When Li2WO4-IV in C2/c is calculated with r2SCAN, the elastic stiffness constant C46 is -1.0 GPa.
We ran r²SCAN with HSE06's shift on Si27.9Al4.1B2.4O65.6 glass (remark: a learned potential made the glass) and found that its calculated optical band gap (Tauc) is 7.408 eV and its refractive index at a wavelength of 633 nm is 1.455.
We ran r²SCAN+rVV10 shifted to the HSE06 gap on HgAl2TeSe3 in P1 and found that its calculated absorption onset relative to the band gap is 0.14 eV, its energy at which direct absorption first reaches 10 per micrometre is 2.98 eV, its 589 nm absorption coefficient due to k-conserving transitions is 0.00 per μm and its ideal solar cell efficiency for a 0.5 μm thick absorber with direct absorption only is 15.8 %.
When YScPdZn in P4mm is calculated with r2SCAN, the shear modulus G is 36.5 GPa, the Young's modulus (Y) is 96.0 GPa, the negative ratio of transverse to axial strain is 0.32, the ρ is 6.33 g/cc, the bulk modulus is 87.1 GPa and the universal elastic anisotropy index is 0.10.
We ran N12 on Ti2H in No. 12 and found that its DOS within ~0.2 eV of EF is 1.154 states/eV per atom and its average Fermi velocity is 3.136 10⁵ m/s.
When C17H16O3 in No. 4 is calculated with r²SCAN+rVV10 shifted to the HSE06 gap, the zero-frequency electronic refractive index is 1.87, the optical dielectric constant is 3.51, the RI at 589 nm is 2.00, the long-wavelength birefringence is 0.517, the 589 nm birefringence is 0.693 and the νd is 6.9.
We ran r2SCAN on MgFe17Zn8 in P4/m and found that its shear modulus G is 49 GPa and its Young's modulus (Y) is 131 GPa.
We ran r2SCAN on a neutral Pt vacancy in TiPtGa in P63/mmc (Pt-rich) and found that its E_form is 2.52 eV.
We ran r2SCAN on a-HfO2 with a Mo3Co metal gate (remark: a learned potential made the glass; this method failed a lab check: effective work function on HfO₂) and found that its effective work function is 3.925 eV.
We ran r²SCAN+rVV10 on chalcopyrite LiInTe2 in I-42d and found that its E_form is -0.75 eV per atom.
When conduction electrons in KZnB3O6 in No. 2 is calculated with r²SCAN + SOC, the thermoelectric power at 600 K and a carrier density of 1e+18 cm⁻³ is -516 μV/K, the thermoelectric power at 600 K and a carrier density of 1e+19 cm⁻³ is -320 μV/K and the thermoelectric power at 600 K and a carrier density of 1e+20 cm⁻³ is -141 μV/K.
When AsTeSe4 in No. 12 is calculated with r²SCAN+rVV10, the ε2 at 3 eV excluding the intraband (Drude) term is 28 and the ε2 at 5 eV excluding the intraband (Drude) term is 6.8.
When MgZn2-type ZrFe2 is calculated with r2SCAN, the E_form is -0.20 eV per atom. In the lab, ZrFe2 (Fd-3m) shows a formation enthalpy of -75 kJ/mol.
We ran r2SCAN on HoFeAl5 in No. 123 (remark: 4f moments left out) and found that its maximum local magnetic moment is 1.71 μB, its magnetization is 0.00 T, its spin polarization ratio at the Fermi energy (absolute value) is 0.00 % and its energy of the lowest non-ferromagnetic order relative to the ferromagnetic state is -141 meV per magnetic atom.
When Cr(SO4)F in No. 15 is calculated with HSE06, the calculated VBM–CBM gap is 4.71 eV.
We ran r2SCAN on ScHf2AuN in No. 123 and found that its shear modulus G is 108 GPa, its Young's modulus (Y) is 268 GPa, its negative ratio of transverse to axial strain is 0.24, its ρ is 12.2 g/cc, its bulk modulus is 169 GPa and its universal elastic anisotropy index is 0.13.
When TiVIr2O8 in No. 71 is calculated with r2SCAN, the minimum optical phonon frequency ω_min at the Γ point (imaginary modes negative) is 71.05 cm^-1.
We ran r2SCAN on LaSeF in No. 187 and found that its main Raman peak position is 129 cm^-1, its area % of the strongest Raman peak is 97, its scattering efficiency per unit path length and solid angle of the strongest Raman peak is 400 ×10⁻⁹ per cm per sr, its total Raman scattering efficiency is 410 ×10⁻⁹ per cm per sr and its isotropic average of the electronic dielectric tensor is 5.81.
When the Sr(Hf)–Ti(Hf) pair in baddeleyite-type HfO2 is calculated with r2SCAN (remark: the host may rearrange around Sr_Hf–Ti_Hf(0)), the transition level ε(2-/0) measured from the VBM is 0.58 eV.
When the (031) surface of NaAgMoO4 in No. 74 is calculated with r2SCAN (remark: may be polar), the specific surface energy is 0.53 J m⁻².
We ran r2SCAN on K2LiCdF6 in No. 225 and found that its V/N is 14.0 Å3/atom.
When Mn2Pd4AlSn in No. 166 is calculated with r2SCAN (remark: metallic, and in good metals electrons carry most of the heat), the ratio of bulk modulus to shear modulus is 3.24, the speed of longitudinal sound waves is 4.73 km/s, the sound velocity vT (shear mode) is 2.21 km/s, the mean sound velocity vm is 2.49 km/s, the Debye temperature (ΘD) is 298 K and the minimum phonon thermal conductivity is 0.82 W/mK.
When Ge2I3Br in No. 12 is calculated with r²SCAN+rVV10, the E_form is -0.36 eV per atom.
When KBaAgHfS4 in No. 112 is calculated with PBEsol0, the lowest photon energy hν with α ≥ 10 μm⁻¹ is 4.229 eV, the reflectance R at λ = 589 nm is 14.14 %, the RI at 589 nm is 2.205, the extinction coefficient κ (λ = 589 nm) is 0.000, the RI at 193 nm is 2.260 and the extinction coefficient κ (λ = 193 nm) is 1.223.
We ran r2SCAN on Ag2PbO2 in No. 15 (absolute temperature 300 K) and found that its 50% quantile of the κL-weighted phonon frequency distribution for a 100 nm grain size is 45 cm^-1 and its 90% quantile of the κL-weighted phonon frequency distribution for a 100 nm grain size is 301 cm^-1.
When SnGeOF2 in No. 12 is calculated with r²SCAN+rVV10, the average Sn Bader charge is 1.50 e, the average Ge Bader charge is 1.42 e, the average O Bader charge is -1.31 e and the average F Bader charge is -0.81 e.
We ran r2SCAN on SrAgAs in P63/mmc and found that its EFG Vzz (Sr) is -0.116 ×10²¹ V/m², its electric field gradient asymmetry η at the strontium nucleus is 0.00, its unsigned quadrupole coupling constant (QCC) of Sr is 0.858 MHz, its highest Sr NQR frequency is 0.143 MHz, its EFG Vzz (Ag) is 19.2 ×10²¹ V/m² and its electric field gradient asymmetry η at the silver nucleus is 0.00.
We ran r2SCAN on the (100) surface of YCoIn5 in No. 123 (top layer a half-occupied layer of In, then YCoIn2) and found that its vacuum work function is 4.22 eV.
We ran r2SCAN on Y2PdZn in No. 123 and found that its C_abs/V of a small sphere in water (400–700 nm) is 27 μm²/μm³ and its C_abs/V of a small sphere in water (700–1350 nm) is 6.3 μm²/μm³.
When PtCuGa4 in No. 123 is calculated with r2SCAN, the bare plasma frequency ωpl is 7.59 eV, the rms band velocity at the Fermi level is 10.7 ×10⁵ m/s, the ρλ is 9.50 ×10⁻¹⁶ Ω m², the smallest principal plasma frequency is 7.25 eV, the largest principal plasma frequency is 7.76 eV and the best-axis ρλ is 9.10 ×10⁻¹⁶ Ω m².
When rock-salt ScS (absolute temperature 600 K) is calculated with r2SCAN, the median free path of the heat carriers is 110 nm, the median group velocity of heat-carrying phonons is 4.1 km/s and the κ-weighted median phonon relaxation time is 22 ps.
When PuO2 in I41/amd is calculated with PBEsol+U, the maximum local spin moment is 4.207 μB.